DFT (r2SCAN) gives SnBF4 (space group P2_1/c) a nearest-neighbour bond length d(B–F) of 1.38 angstrom and a nearest-neighbour bond length d(Sn–F) of 2.37 angstrom.

DFT (r2SCAN) gives Ti6GaC (space group R-3) a nearest-neighbour bond length d(Ti–C) of 2.08 angstrom and a nearest-neighbour bond length d(Ti–Ga) of 2.85 angstrom.

DFT (r2SCAN) gives Sc4TaIr5 (space group P4/mmm) a nearest-neighbour bond length d(Ta–Ir) of 2.73 angstrom and a nearest-neighbour bond length d(Sc–Ir) of 2.76 angstrom.

DFT (r2SCAN) predicts that Zr2Mn5AlB2 (space group P4/mbm) has a nearest-neighbour bond length d(Mn–B) of 2.19 angstrom, a nearest-neighbour bond length d(Mn–Al) of 2.63 angstrom and a nearest-neighbour bond length d(Zr–B) of 2.63 angstrom.

r2SCAN+U+rVV10 predicts that Na6MnBr6Cl2 (space group Fm-3m) has a nearest-neighbour bond length d(Mn–Br) of 2.72 angstrom and a nearest-neighbour bond length d(Na–Cl) of 2.88 angstrom.

DFT (r2SCAN) predicts that V2Ni6Ru (space group C2/m) has a nearest-neighbour bond length d(V–Ni) of 2.45 angstrom, a NN Ni–Ni separation of 2.47 angstrom and a nearest-neighbour bond length d(V–Ru) of 2.51 angstrom.

DFT (r2SCAN) gives Mo12NiAl3 (space group Pmmm) a NN Mo–Mo separation of 2.45 angstrom, a nearest-neighbour bond length d(Mo–Ni) of 2.73 angstrom and a nearest-neighbour bond length d(Mo–Al) of 2.75 angstrom.

r2SCAN+rVV10 gives C16H17NO3 (space group P-1) a nearest-neighbour bond length d(H–N) of 1.02 angstrom, a nearest-neighbour bond length d(C–H) of 1.08 angstrom, a nearest-neighbour bond length d(C–O) of 1.22 angstrom and a NN C–C separation of 1.36 angstrom.

r2SCAN+rVV10 predicts that LiMnO4·3H2O (space group P6_3mc) has a nearest-neighbour bond length d(O–H) of 0.97 angstrom, a nearest-neighbour bond length d(Mn–O) of 1.59 angstrom and a nearest-neighbour bond length d(Li–O) of 2.08 angstrom.

DFT (r2SCAN) predicts that Ni7Pt5 (space group P2) has a nearest-neighbour bond length d(Ni–Pt) of 2.52 angstrom and a NN Ni–Ni separation of 2.58 angstrom.

DFT (r2SCAN) gives Sr3Au4Sn4 (space group Immm) a nearest-neighbour bond length d(Au–Sn) of 2.71 angstrom, a nearest-neighbour bond length d(Sr–Au) of 3.46 angstrom and a nearest-neighbour bond length d(Sr–Sn) of 3.49 angstrom.

DFT (r2SCAN) gives Ti6AlAs2 (space group P-62m) a nearest-neighbour bond length d(Ti–Al) of 2.52 angstrom and a nearest-neighbour bond length d(Ti–As) of 2.59 angstrom.